Zn4Pt2Ni3 (#12) / r²SCAN / mean Bader charge on nickel atoms: 0.01 e / mean Bader charge on platinum atoms: -0.92 e / mean Bader charge on zinc atoms: 0.45 e
Zn8AuNi2 (#12) / r²SCAN / mean Bader charge on nickel atoms: -0.31 e / mean Bader charge on gold atoms: -0.91 e / mean Bader charge on zinc atoms: 0.19 e
Ti2MoNi (P4/mmm) / r²SCAN / mean Bader charge on titanium atoms: 1.20 e / mean Bader charge on molybdenum atoms: -1.08 e / mean Bader charge on nickel atoms: -1.31 e
Pd9Pt2Bi (P4/mmm) / r²SCAN / mean Bader charge on palladium atoms: -0.03 e / mean Bader charge on platinum atoms: -0.24 e / mean Bader charge on bismuth atoms: 0.71 e
Rh2Ni2Ca3As4 (#164) / r²SCAN / mean Bader charge on calcium atoms: 1.42 e / mean Bader charge on nickel atoms: -0.36 e / mean Bader charge on rhodium atoms: -0.28 e / mean Bader charge on arsenic atoms: -0.75 e
Ca7Tl2PbN2 (Cmmm) / r²SCAN / mean Bader charge on calcium atoms: 1.35 e / mean Bader charge on thallium atoms: -1.46 e / mean Bader charge on lead atoms: -2.37 e / mean Bader charge on nitrogen atoms: -2.07 e
In2BaSb2 (#194) / r2SCAN+rVV10 / mean Bader charge on barium atoms: 1.29 e / mean Bader charge on indium atoms: 0.38 e / mean Bader charge on antimony atoms: -1.03 e
AmAgKTe3 (#63) / r2SCAN+rVV10 / mean Bader charge on potassium atoms: 0.81 e / mean Bader charge on silver atoms: 0.01 e / mean Bader charge on americium atoms: 1.47 e / mean Bader charge on tellurium atoms: -0.76 e
Cu2ErSi2 (#139) / r²SCAN / mean Bader charge on erbium atoms: 1.63 e / mean Bader charge on copper atoms: -0.32 e / mean Bader charge on silicon atoms: -0.49 e
NbK3F8 (#186) / r²SCAN / mean Bader charge on potassium atoms: 0.90 e / mean Bader charge on niobium atoms: 3.15 e / mean Bader charge on fluorine atoms: -0.73 e
Ga2AuCuLa (#44) / r²SCAN / mean Bader charge on lanthanum atoms: 1.59 e / mean Bader charge on copper atoms: -0.32 e / mean Bader charge on gold atoms: -1.00 e / mean Bader charge on gallium atoms: -0.13 e
BiY6Te5 (#12) / r2SCAN+rVV10 / mean Bader charge on yttrium atoms: 1.64 e / mean Bader charge on bismuth atoms: -1.81 e / mean Bader charge on tellurium atoms: -1.61 e
C17H20ClN (P21) / r2SCAN+rVV10 / mean Bader charge on carbon atoms: 0.04 e / mean Bader charge on hydrogen atoms: 0.04 e / mean Bader charge on nitrogen atoms: -1.07 e / mean Bader charge on chlorine atoms: -0.34 e
MgThSi2 (#141) / r²SCAN / mean Bader charge on thorium atoms: 1.61 e / mean Bader charge on magnesium atoms: 1.39 e / mean Bader charge on silicon atoms: -1.50 e
ordered PbTe0.8Se0.2 (#139) / r2SCAN+rVV10 / mean Bader charge on lead atoms: 0.80 e / mean Bader charge on tellurium atoms: -0.76 e / mean Bader charge on selenium atoms: -0.96 e
WLaO4F (#12) / r²SCAN / mean Bader charge on lanthanum atoms: 2.34 e / mean Bader charge on tungsten atoms: 2.97 e / mean Bader charge on oxygen atoms: -1.13 e / mean Bader charge on fluorine atoms: -0.79 e
NaCl-type BiTb / r2SCAN+rVV10 / mean Bader charge on terbium atoms: 1.59 e / mean Bader charge on bismuth atoms: -1.59 e
Sn2LaBa (#63) / r²SCAN / mean Bader charge on barium atoms: 1.11 e / mean Bader charge on lanthanum atoms: 1.25 e / mean Bader charge on tin atoms: -1.18 e
ordered CsHg0.5Zn1.5F6 (#12) / r²SCAN / mean Bader charge on cesium atoms: 0.95 e / mean Bader charge on mercury atoms: 1.60 e / mean Bader charge on zinc atoms: 1.63 e / mean Bader charge on fluorine atoms: -0.70 e
CaSiO3 (#15) / r²SCAN / mean Bader charge on calcium atoms: 1.63 e / mean Bader charge on silicon atoms: 3.31 e / mean Bader charge on oxygen atoms: -1.65 e
La2Zn3Al (Fmmm) / r²SCAN / mean Bader charge on lanthanum atoms: 1.37 e / mean Bader charge on zinc atoms: -0.84 e / mean Bader charge on aluminum atoms: -0.23 e
FrTiVF6 (Imma) / r2SCAN+U / mean Bader charge on francium atoms: 0.96 e / mean Bader charge on titanium atoms: 2.19 e / mean Bader charge on vanadium atoms: 1.65 e / mean Bader charge on fluorine atoms: -0.80 e
NiMgF5 (#15) / r2SCAN+U / mean Bader charge on magnesium atoms: 1.81 e / mean Bader charge on nickel atoms: 1.79 e / mean Bader charge on fluorine atoms: -0.72 e
alpha-W2PrLiO8 / r²SCAN / mean Bader charge on lithium atoms: 0.91 e / mean Bader charge on praseodymium atoms: 2.36 e / mean Bader charge on tungsten atoms: 3.08 e / mean Bader charge on oxygen atoms: -1.18 e
Ni3Sc2Ca (#123) / r²SCAN / mean Bader charge on calcium atoms: 1.24 e / mean Bader charge on scandium atoms: 1.46 e / mean Bader charge on nickel atoms: -1.39 e
ordered TaW0.5Mo0.5 (#123) / r²SCAN / mean Bader charge on tantalum atoms: 0.63 e / mean Bader charge on tungsten atoms: -0.73 e / mean Bader charge on molybdenum atoms: -0.53 e
Zr5Al (P-62m) / r²SCAN / mean Bader charge on zirconium atoms: 0.19 e / mean Bader charge on aluminum atoms: -0.96 e
Mg6Pd16Si7 (Fm-3m) / r²SCAN / mean Bader charge on magnesium atoms: 1.62 e / mean Bader charge on palladium atoms: -0.84 e / mean Bader charge on silicon atoms: 0.53 e
Ti3V3Ir2 (Pmm2) / r²SCAN / mean Bader charge on titanium atoms: 1.12 e / mean Bader charge on vanadium atoms: 0.65 e / mean Bader charge on iridium atoms: -2.65 e
WRh2Cu (Pmmn) / r²SCAN / mean Bader charge on tungsten atoms: 1.05 e / mean Bader charge on rhodium atoms: -0.53 e / mean Bader charge on copper atoms: 0.01 e
Ca2GaTaO6 (C2/m) / r²SCAN / mean Bader charge on calcium atoms: 1.61 e / mean Bader charge on gallium atoms: 2.04 e / mean Bader charge on tantalum atoms: 2.99 e / mean Bader charge on oxygen atoms: -1.38 e
ordered BeSnAs0.5P1.5 (#5) / r²SCAN / mean Bader charge on beryllium atoms: 1.60 e / mean Bader charge on tin atoms: 0.96 e / mean Bader charge on arsenic atoms: -1.14 e / mean Bader charge on phosphorus atoms: -1.32 e